formula	symmetry	theory	result
C$_{11}$H$_{15}$AgCl$_{2}$N$_{2}$O$_{2}$	P1	r2SCAN+D3(BJ)	volume of the conventional unit cell (33 atoms) 324.4 Å³; volume per atom 9.832 Å³
γ-GaSe	R3m	DFT-LDA	cell volume (hexagonal axes, 12 atoms) 288.2 Å³; volume per atom 24.02 Å³